First-principles data

hexagonal DyIrIn (space group P-62m, no. 189) was studied in r²SCAN, where its states at the Fermi level equals 0.60 per eV per atom.
Within r2SCAN+rVV10, orthorhombic BaGa2Te2S2 (space group Cccm, no. 66) is found to have a formation energy of -1.1 eV per atom.
orthorhombic Ba2ZnHfTe5 (space group Cmc2_1, no. 36) was studied in r2SCAN+rVV10, where its bulk modulus equals 35 GPa.
Within r²SCAN, Ta6RhPt (space group Pm-3) is found to have a unscreened plasma energy of free electrons of 2.95 eV, a lowest plasmon of 22.82 eV, a sunlight absorbed by an opaque piece of 35 %, a daylight through a 10 nm film of 11 % and a mean interband ε2 from 800 to 2500 nm of 55.
tetragonal lithium metagallate (space group I-42d, no. 122) was studied in DFT-LDA, where its formation energy equals -2.3 eV per atom.
hexagonal BaSr2In6O12 (space group P-6, no. 174) was studied in r2SCAN with spin–orbit coupling, where its valence spin splitting equals 3 meV and its conduction spin splitting equals 0.00 meV.
Within r2SCAN shifted to the HSE06 gap, monoclinic Gd5Tc2O12 (space group C2/m, no. 12) is found to have a computed onset above band gap of 0.09 eV, an onset of direct absorption at 10 per μm of 1.30 eV, a direct absorption at 589 nm of 0.00 per μm and an efficiency of an ideal solar cell 0.5 μm thick by direct absorption of 15.0 %.
In the lab, Na5P3O10 (phase not stated) shows a density of 2.52 g/cm³. Na5P3O10 (space group C2/c) was studied in r²SCAN, where its energy above hull equals 7 meV/atom, its cohesive energy equals 4.86 eV/atom and its density equals 2.59 g/cm³.
monoclinic TaCo2B2 (space group P2_1/m, no. 11) was studied in r²SCAN, where its states at the Fermi level equals 0.45 per eV per atom.
Within MACE-MPA-0 (machine-learned potential), tetragonal TaPt2 (space group I4/mmm, no. 139) is found to have a bulk modulus of 261 GPa.
CaGe2O5 (space group P-1) (at 300 K) was studied in r²SCAN, where its cubic forces at classical thermal displacements percent of harmonic equals 14, its four phonon percent of heat carrying phonons scattering equals 6 and its tunnelling percent of conductivity equals 7.
Within r2SCAN+U, triclinic MgMnSiO5 (space group P-1, no. 2) is found to have a bulk over shear modulus of 1.53, a longitudinal sound speed of 7.82 km/s, a transverse sound speed of 4.62 km/s, a mean sound speed of 5.11 km/s, a Debye temperature of 710 K and a minimum lattice thermal conductivity of 2.1 W/(m K).
Within r²SCAN, hexagonal BaZn3ScGaO7 (space group P6_3mc, no. 186) (remark: signs depend on the cell's orientation) is found to have a piezoelectric strain coefficient (d15) of -23.0 pC/N, a piezoelectric strain coefficient (d31) of -4.0 pC/N and a piezoelectric strain coefficient (d33) of 6.6 pC/N.
Within r2SCAN with spin–orbit coupling, orthorhombic CuScTiS4 (space group Imma, no. 74) (remark: The undoped crystal's own electrons and holes change the coefficient by 10 μV/K or more up to 10²⁰ per cm³ at 300 K, up to 10²⁰ at 600 K and up to 10²⁰ at 900 K, and the second set's often at heavier doping and lower temperature too. Those values hang on the overlap, and on giving electrons and holes the same relaxation time. r2SCAN can close a real gap. HSE06 gives these bands a gap of 0.34 eV) is found to have a undoped Seebeck coefficient (c, 300 K) of 27 μV/K, a undoped Seebeck coefficient (c, 600 K) of 93 μV/K and a undoped Seebeck coefficient (c, 900 K) of 116 μV/K.
Within HSE, Ag3Cu3V2Te8 (space group R3m) is found to have a computed least direct gap of 1.26 eV.
In3AlAs2Sb2 (space group P-4m2) was studied in DFT-LDA, where its volume equals 29 Å³ per atom.
Within r2SCAN+rVV10, (HfO2)0.864(Al2O3)0.136 glass (remark: a learned potential made the glass; this method failed its lab check; its conductivities tend to be low) is found to have a Allen-Feldman thermal conductivity at 300 K of 0.828 W/(m K) and a thermal diffusivity at 300 K of 0.328 mm²/s.
Within r²SCAN, monoclinic Mg2AgAuGa (space group P2_1/m, no. 11) is found to have a reflectance (450 nm) of 65 %, a reflectance (550 nm) of 62 %, a reflectance (633 nm) of 68 % and a reflectance (650 nm) of 70 %.
Rh2P(110) [Fm-3m] on a CaZrO3(100) [Pnma] substrate was studied in r2SCAN+rVV10, where its shortest distance across equals 2.04 Å and its interface dipole equals 0.65 eV.
Within PET-OMAD-S (machine-learned potential), orthorhombic Ti2VAl2 (space group Amm2, no. 38) is found to have a volume of 15 Å³ per atom.
Within r²SCAN, La5AgIn4 (space group P4/mmm) (remark: metallic, and in good metals electrons carry most of the heat) is found to have a bulk over shear modulus of 2.29, a longitudinal sound speed of 3.40 km/s, a transverse sound speed of 1.79 km/s, a mean sound speed of 2.00 km/s, a Debye temperature of 191 K and a minimum lattice thermal conductivity of 0.40 W/(m K).
Within r²SCAN, tetragonal Sr2Rh4GaGe3 (space group P-4m2, no. 115) is found to have a field gradient Vzz (Sr) of 1.00 ×10²¹ V/m², a field gradient's asymmetry (Sr) of 0.18, a quadrupole coupling size (Sr) of 7.36 MHz, a highest NQR line (Sr) of 1.22 MHz, a field gradient Vzz (Ga) of -1.90 ×10²¹ V/m² and a field gradient's asymmetry (Ga) of 0.00.
Within r2SCAN+rVV10 with HSE06 band edges, the Cu2ZnSiTe4(103) [I-42m]/BaAu2P4(111) [Fddd] interface is found to have a valence offset (film less substrate) of -0.05 eV and a conduction offset (film less substrate) of 0.06 eV.
BaAu2GaAl (space group P4/nmm) was studied in r²SCAN, where its field gradient Vzz (Ba) equals 2.54 ×10²¹ V/m², its field gradient's asymmetry (Ba) equals 0.00, its quadrupole coupling size (Ba) equals 14.5 MHz, its highest NQR line (Ba) equals 7.25 MHz, its field gradient Vzz (Ga) equals -2.20 ×10²¹ V/m² and its field gradient's asymmetry (Ga) equals 0.00.